Sc5ZrIn2 (Pbam) was studied in r2SCAN, where its plasma frequency equals 2.30 eV, its √⟨v_F²⟩ equals 2.57 ×10⁵ m/s, its bulk resistivity × electron mean free path equals 26.8 ×10⁻¹⁶ Ω m², its lowest Drude plasma frequency equals 2.09 eV, its maximum Drude plasma frequency equals 2.50 eV and its ρλ product along the best axis equals 23.0 ×10⁻¹⁶ Ω m².
Within r2SCAN, Ti2Sb (I4/mmm) is found to have a plasma frequency of 2.01 eV, a √⟨v_F²⟩ of 1.96 ×10⁵ m/s, a bulk resistivity × electron mean free path of 26.9 ×10⁻¹⁶ Ω m², a lowest Drude plasma frequency of 1.47 eV, a maximum Drude plasma frequency of 2.23 eV and a ρλ product along the best axis of 22.7 ×10⁻¹⁶ Ω m².
Sr6Rh2Pd (P-31m) was studied in r2SCAN, where its plasma frequency equals 2.61 eV, its √⟨v_F²⟩ equals 4.71 ×10⁵ m/s, its bulk resistivity × electron mean free path equals 34.5 ×10⁻¹⁶ Ω m², its lowest Drude plasma frequency equals 2.29 eV, its maximum Drude plasma frequency equals 3.16 eV and its ρλ product along the best axis equals 24.8 ×10⁻¹⁶ Ω m².
Within r2SCAN, Sr2AuAl (P21/m) is found to have a plasma frequency of 3.30 eV, a √⟨v_F²⟩ of 4.50 ×10⁵ m/s, a bulk resistivity × electron mean free path of 23.0 ×10⁻¹⁶ Ω m², a lowest Drude plasma frequency of 1.81 eV, a maximum Drude plasma frequency of 5.03 eV and a ρλ product along the best axis of 10.8 ×10⁻¹⁶ Ω m².
TaVC (P3m1) was studied in r2SCAN, where its plasma frequency equals 2.97 eV, its √⟨v_F²⟩ equals 3.81 ×10⁵ m/s, its bulk resistivity × electron mean free path equals 23.2 ×10⁻¹⁶ Ω m², its lowest Drude plasma frequency equals 2.88 eV, its maximum Drude plasma frequency equals 3.15 eV and its ρλ product along the best axis equals 21.0 ×10⁻¹⁶ Ω m².
Within r2SCAN, HfZn16 (Cmcm) is found to have a plasma frequency of 3.92 eV, a √⟨v_F²⟩ of 6.24 ×10⁵ m/s, a bulk resistivity × electron mean free path of 21.3 ×10⁻¹⁶ Ω m², a lowest Drude plasma frequency of 3.37 eV, a maximum Drude plasma frequency of 4.30 eV and a ρλ product along the best axis of 17.7 ×10⁻¹⁶ Ω m².
Within r2SCAN, CoNi (C2) is found to have a plasma frequency of 6.21 eV, a √⟨v_F²⟩ of 4.12 ×10⁵ m/s, a bulk resistivity × electron mean free path of 8.18 ×10⁻¹⁶ Ω m², a lowest Drude plasma frequency of 6.13 eV, a maximum Drude plasma frequency of 6.28 eV and a ρλ product along the best axis of 7.09 ×10⁻¹⁶ Ω m².
Within r2SCAN, CaCu8P4 (I4/m) is found to have a plasma frequency of 3.45 eV, a √⟨v_F²⟩ of 4.77 ×10⁵ m/s, a bulk resistivity × electron mean free path of 20.4 ×10⁻¹⁶ Ω m², a lowest Drude plasma frequency of 2.73 eV, a maximum Drude plasma frequency of 4.57 eV and a ρλ product along the best axis of 12.2 ×10⁻¹⁶ Ω m².
Within r2SCAN, ordered W0.5Mo0.5Ni3 (Pmm2) is found to have a plasma frequency of 3.77 eV, a √⟨v_F²⟩ of 3.05 ×10⁵ m/s, a bulk resistivity × electron mean free path of 11.5 ×10⁻¹⁶ Ω m², a lowest Drude plasma frequency of 2.53 eV, a maximum Drude plasma frequency of 5.41 eV and a ρλ product along the best axis of 5.61 ×10⁻¹⁶ Ω m².
Within r2SCAN, SrCuIn (C2/m) is found to have a plasma frequency of 3.71 eV, a √⟨v_F²⟩ of 5.27 ×10⁵ m/s, a bulk resistivity × electron mean free path of 20.6 ×10⁻¹⁶ Ω m², a lowest Drude plasma frequency of 2.72 eV, a maximum Drude plasma frequency of 4.44 eV and a ρλ product along the best axis of 14.6 ×10⁻¹⁶ Ω m².
Mn3Co2 (R-3m) was studied in r2SCAN, where its plasma frequency equals 2.60 eV, its √⟨v_F²⟩ equals 2.05 ×10⁵ m/s, its bulk resistivity × electron mean free path equals 17.0 ×10⁻¹⁶ Ω m², its lowest Drude plasma frequency equals 2.20 eV, its maximum Drude plasma frequency equals 2.78 eV and its ρλ product along the best axis equals 15.6 ×10⁻¹⁶ Ω m².
Within r2SCAN, Sr5Al2Sn7 (C2/m) is found to have a plasma frequency of 1.42 eV, a √⟨v_F²⟩ of 2.73 ×10⁵ m/s, a bulk resistivity × electron mean free path of 71.6 ×10⁻¹⁶ Ω m², a lowest Drude plasma frequency of 1.23 eV, a maximum Drude plasma frequency of 1.67 eV and a ρλ product along the best axis of 55.2 ×10⁻¹⁶ Ω m².
Ti11Au4Zn9 (Cmmm) was studied in r2SCAN, where its plasma frequency equals 2.53 eV, its √⟨v_F²⟩ equals 2.82 ×10⁵ m/s, its bulk resistivity × electron mean free path equals 23.7 ×10⁻¹⁶ Ω m², its lowest Drude plasma frequency equals 1.24 eV, its maximum Drude plasma frequency equals 3.42 eV and its ρλ product along the best axis equals 14.0 ×10⁻¹⁶ Ω m².
Within r2SCAN, Y3Zr7Ir4 (C2/m) is found to have a plasma frequency of 2.11 eV, a √⟨v_F²⟩ of 2.10 ×10⁵ m/s, a bulk resistivity × electron mean free path of 24.7 ×10⁻¹⁶ Ω m², a lowest Drude plasma frequency of 1.74 eV, a maximum Drude plasma frequency of 2.47 eV and a ρλ product along the best axis of 18.0 ×10⁻¹⁶ Ω m².
Ca2Pd4ZnSb3 (P-4m2) was studied in r2SCAN, where its plasma frequency equals 4.28 eV, its √⟨v_F²⟩ equals 6.07 ×10⁵ m/s, its bulk resistivity × electron mean free path equals 17.0 ×10⁻¹⁶ Ω m², its lowest Drude plasma frequency equals 3.63 eV, its maximum Drude plasma frequency equals 4.58 eV and its ρλ product along the best axis equals 14.7 ×10⁻¹⁶ Ω m².
Within r2SCAN, Fe2Ge (I4/mmm) is found to have a plasma frequency of 6.41 eV, a √⟨v_F²⟩ of 5.78 ×10⁵ m/s, a bulk resistivity × electron mean free path of 8.27 ×10⁻¹⁶ Ω m², a lowest Drude plasma frequency of 6.30 eV, a maximum Drude plasma frequency of 6.62 eV and a ρλ product along the best axis of 7.81 ×10⁻¹⁶ Ω m².
Ca2RhGe (Amm2) was studied in r2SCAN, where its plasma frequency equals 3.44 eV, its √⟨v_F²⟩ equals 4.62 ×10⁵ m/s, its bulk resistivity × electron mean free path equals 21.0 ×10⁻¹⁶ Ω m², its lowest Drude plasma frequency equals 1.65 eV, its maximum Drude plasma frequency equals 5.13 eV and its ρλ product along the best axis equals 10.5 ×10⁻¹⁶ Ω m².
Y6Rh5Pt (Cmmm) was studied in r2SCAN, where its plasma frequency equals 4.31 eV, its √⟨v_F²⟩ equals 5.62 ×10⁵ m/s, its bulk resistivity × electron mean free path equals 17.2 ×10⁻¹⁶ Ω m², its lowest Drude plasma frequency equals 3.70 eV, its maximum Drude plasma frequency equals 4.65 eV and its ρλ product along the best axis equals 15.7 ×10⁻¹⁶ Ω m².
Within r2SCAN+rVV10, Ta2CSb2 (R-3m) is found to have a plasma frequency of 5.20 eV, a √⟨v_F²⟩ of 7.03 ×10⁵ m/s, a bulk resistivity × electron mean free path of 14.2 ×10⁻¹⁶ Ω m², a lowest Drude plasma frequency of 1.06 eV, a maximum Drude plasma frequency of 6.32 eV and a ρλ product along the best axis of 9.71 ×10⁻¹⁶ Ω m².
Within r2SCAN, Sc2AuZn (P4/mmm) is found to have a plasma frequency of 3.64 eV, a √⟨v_F²⟩ of 5.05 ×10⁵ m/s, a bulk resistivity × electron mean free path of 19.9 ×10⁻¹⁶ Ω m², a lowest Drude plasma frequency of 2.84 eV, a maximum Drude plasma frequency of 4.84 eV and a ρλ product along the best axis of 12.3 ×10⁻¹⁶ Ω m².
Ca8Al2Bi (Immm) was studied in r2SCAN, where its plasma frequency equals 2.18 eV, its √⟨v_F²⟩ equals 3.40 ×10⁵ m/s, its bulk resistivity × electron mean free path equals 37.4 ×10⁻¹⁶ Ω m², its lowest Drude plasma frequency equals 2.05 eV, its maximum Drude plasma frequency equals 2.42 eV and its ρλ product along the best axis equals 31.7 ×10⁻¹⁶ Ω m².
Within r2SCAN, NiZn7 (Fm-3m) is found to have a plasma frequency of 7.75 eV, a √⟨v_F²⟩ of 11.6 ×10⁵ m/s and a bulk resistivity × electron mean free path of 9.81 ×10⁻¹⁶ Ω m².
Sc2ZrNi3 (Cmmm) was studied in r2SCAN, where its plasma frequency equals 5.18 eV, its √⟨v_F²⟩ equals 4.67 ×10⁵ m/s, its bulk resistivity × electron mean free path equals 8.99 ×10⁻¹⁶ Ω m², its lowest Drude plasma frequency equals 4.72 eV, its maximum Drude plasma frequency equals 5.45 eV and its ρλ product along the best axis equals 8.24 ×10⁻¹⁶ Ω m².
TaVSi (P-62m) was studied in r2SCAN, where its plasma frequency equals 1.73 eV, its √⟨v_F²⟩ equals 2.63 ×10⁵ m/s, its bulk resistivity × electron mean free path equals 47.1 ×10⁻¹⁶ Ω m², its lowest Drude plasma frequency equals 1.57 eV, its maximum Drude plasma frequency equals 2.01 eV and its ρλ product along the best axis equals 37.5 ×10⁻¹⁶ Ω m².
Within r2SCAN+U, K8Li3Cr4O16 (P1) is found to have a plasma frequency of 0.15 eV, a √⟨v_F²⟩ of 0.24 ×10⁵ m/s, a bulk resistivity × electron mean free path of 546 ×10⁻¹⁶ Ω m², a lowest Drude plasma frequency of 0.05 eV, a maximum Drude plasma frequency of 0.23 eV and a ρλ product along the best axis of 247 ×10⁻¹⁶ Ω m².
Within r2SCAN, Ti3PdC (Cmcm) is found to have a plasma frequency of 2.59 eV, a √⟨v_F²⟩ of 2.56 ×10⁵ m/s, a bulk resistivity × electron mean free path of 20.8 ×10⁻¹⁶ Ω m², a lowest Drude plasma frequency of 1.69 eV, a maximum Drude plasma frequency of 3.54 eV and a ρλ product along the best axis of 12.2 ×10⁻¹⁶ Ω m².
Within r2SCAN, Sc2MgHfAs4 (P2/m) is found to have a plasma frequency of 2.13 eV, a √⟨v_F²⟩ of 5.61 ×10⁵ m/s, a bulk resistivity × electron mean free path of 62.3 ×10⁻¹⁶ Ω m², a lowest Drude plasma frequency of 2.07 eV, a maximum Drude plasma frequency of 2.19 eV and a ρλ product along the best axis of 59.3 ×10⁻¹⁶ Ω m².
Within r2SCAN, Sr3Mg6Zn5 (Pmmn) is found to have a plasma frequency of 3.27 eV, a √⟨v_F²⟩ of 4.46 ×10⁵ m/s, a bulk resistivity × electron mean free path of 22.5 ×10⁻¹⁶ Ω m², a lowest Drude plasma frequency of 2.43 eV, a maximum Drude plasma frequency of 4.17 eV and a ρλ product along the best axis of 14.4 ×10⁻¹⁶ Ω m².
PtAu2Zn6 (Fmmm) was studied in r2SCAN, where its plasma frequency equals 6.92 eV, its √⟨v_F²⟩ equals 10.7 ×10⁵ m/s, its bulk resistivity × electron mean free path equals 11.5 ×10⁻¹⁶ Ω m², its lowest Drude plasma frequency equals 6.07 eV, its maximum Drude plasma frequency equals 7.44 eV and its ρλ product along the best axis equals 9.81 ×10⁻¹⁶ Ω m².
ordered Sr0.75Ca0.25Au (Im-3m) was studied in r2SCAN, where its plasma frequency equals 5.82 eV, its √⟨v_F²⟩ equals 7.14 ×10⁵ m/s and its bulk resistivity × electron mean free path equals 11.0 ×10⁻¹⁶ Ω m².
Y3Mg3RhCuAu (P-6) was studied in r2SCAN, where its plasma frequency equals 3.39 eV, its √⟨v_F²⟩ equals 3.36 ×10⁵ m/s, its bulk resistivity × electron mean free path equals 16.4 ×10⁻¹⁶ Ω m², its lowest Drude plasma frequency equals 2.61 eV, its maximum Drude plasma frequency equals 4.56 eV and its ρλ product along the best axis equals 9.13 ×10⁻¹⁶ Ω m².
La2PtAs (Cmcm) was studied in r2SCAN+rVV10, where its plasma frequency equals 3.36 eV, its √⟨v_F²⟩ equals 3.94 ×10⁵ m/s, its bulk resistivity × electron mean free path equals 19.9 ×10⁻¹⁶ Ω m², its lowest Drude plasma frequency equals 1.32 eV, its maximum Drude plasma frequency equals 4.09 eV and its ρλ product along the best axis equals 14.3 ×10⁻¹⁶ Ω m².